Simulation summary

When B4 Sc1 (No. 127) is calculated with r2SCAN, the depth of absorption at 30.4 nm by TDDFT is 8.6 nm, the depth of absorption at 58.4 nm by TDDFT is 11.6 nm, the reflectance at 30.4 nm by TDDFT is 3.15 % and the reflectance at 58.4 nm by TDDFT is 19.2 %.